TaMo2Si2C5 in P3m1 / LDA (remark: doubtful: it includes the strain energy of another functional's geometry) / formation energy per atom 0.16 eV per atom
titanium tantalum oxide TiTa2O7 in Pnna / r2SCAN+rVV10 / formation energy per atom -3.17 eV per atom
calcium ferrite-type MgAl2O4 in Pnma / r2SCAN / formation energy per atom -3.16 eV per atom [experiment: MgAl2O4 (Fd-3m): formation enthalpy = -2299.1 kJ/mol, or -3.4041 eV/atom (298.15 K, oxide melt solution calorimetry)]
calcium zinc silicide CaZnSi in Pnma / r2SCAN / formation energy per atom -0.49 eV per atom
scandium gallium oxide Sc3GaO6 in Ia-3 / r2SCAN / formation energy per atom -3.37 eV per atom
Zn4NiAgGa2 in P4/mmm / SevenNet-l3i5 (machine-learned potential) / formation energy per atom -0.04 eV per atom
YInSSe in R3m / PBEsol / formation energy per atom -1.34 eV per atom
copper nickel selenide CuNiSe2 in P-1 / r2SCAN / formation energy per atom -0.21 eV per atom
Sc2IrNi intermetallic in Fm-3m / PBEsol / formation energy per atom -0.78 eV per atom
CoGeSi in P21/m / HSE06 (remark: doubtful: it includes the strain energy of another functional's geometry) / formation energy per atom -0.01 eV per atom
monoclinic TlGaSe2 / MS2 / formation energy per atom -0.56 eV per atom
platinum zirconium nitride PtZr6N4 in Cmcm / r2SCAN / formation energy per atom -1.66 eV per atom
TaCrW in P-4m2 / BLYP (remark: doubtful: it includes the strain energy of another functional's geometry) / formation energy per atom 0.05 eV per atom
manganese chromium selenide MnCrSe2 in C2/m / r2SCAN / formation energy per atom -0.78 eV per atom
lanthanum silicide LaSi3 in P63/mmc / r2SCAN / formation energy per atom -0.39 eV per atom
iridium nickel silicide IrNi2Si6 in I4/mmm / PBEsol / formation energy per atom -0.51 eV per atom